Computed values

Q: What does CHGNet 0.3.0 (machine-learned potential) give for La2NiCdO6 (R-3)?
A: The atomic volume is 12.9 A^3/atom.